monoclinic V<sub>6</sub>RuRh<sub>5</sub> (#10) | r2SCAN meta-GGA | largest magnetic moment from the spin density integrated over an atomic sphere 0.70 μ_B
tetragonal Mg<sub>6</sub>GaAl (#123) | PET-MAD-S 1.6 (machine-learned potential) (remark: without LO-TO splitting) | maximum zone-center phonon frequency (no LO-TO splitting) 280 1/cm
orthorhombic CrFe<sub>4</sub>Ga (#74) | r2SCAN meta-GGA | principal EFG component V<sub>zz</sub> at the Cr site -1.61 ×10²¹ V/m² | quadrupole asymmetry parameter for chromium 0.45 | Cr quadrupolar coupling magnitude 5.85 MHz | highest ν<sub>NQR</sub>(Cr) 3.02 MHz | principal EFG component V<sub>zz</sub> at the Ga site 1.93 ×10²¹ V/m² | quadrupole asymmetry parameter for gallium 0.90
orthorhombic MoRu<sub>5</sub> (#65) | SOGGA | calculated E<sub>g</sub> 0.00 eV
monoclinic B<sub>4</sub>C (#11), partner: Ag(001), face: (0 0 1) | r2SCAN+rVV10 | interfacial adhesion work W<sub>adh</sub> with Ag(001) at the r²SCAN+rVV10 level 2.99 J m⁻² | W<sub>ad</sub>/W<sub>coh</sub> with Ag(001) (r²SCAN+rVV10) 1.17 | γ<sub>int</sub> with Ag(001) (r²SCAN+rVV10) 2.91 J m⁻²
LaLuO3/Ba0.5Sr0.5Hf0.25Ti0.75O3 on YLuO3(001) | a dielectric-dependent hybrid + SOC (remark: this method failed a lab check: barrier for electrons) | electron barrier from LaLuO<sub>3</sub> into Ba<sub>0.5</sub>Sr<sub>0.5</sub>Hf<sub>0.25</sub>Ti<sub>0.75</sub>O<sub>3</sub> -3.34 eV
MnFeF5 (P21/c) | r2SCAN+U | modulus of rigidity 30 GPa | Young modulus 78 GPa
orthorhombic Zr<sub>2</sub>SeS<sub>3</sub> (#31), conduction-band electrons | HSE06 + SOC | thermopower S with 1e+18 carriers/cm³ at 300 K -611 μV K⁻¹ | thermopower S with 1e+19 carriers/cm³ at 300 K -414 μV K⁻¹ | thermopower S with 1e+20 carriers/cm³ at 300 K -227 μV K⁻¹ | thermopower S with 1e+21 carriers/cm³ at 300 K -92 μV K⁻¹